First-principles data

Compound	Symmetry	Theory	Result
Mn6SiPo4	I4/mmm	r²SCAN+rVV10	volume of the conventional unit cell 578.6 Å³; number of formula units Z 2
hexagonal LaCuSi	P63/mmc	PBEsol+U	volume of the conventional unit cell 124.3 Å³; number of atoms in the cell 6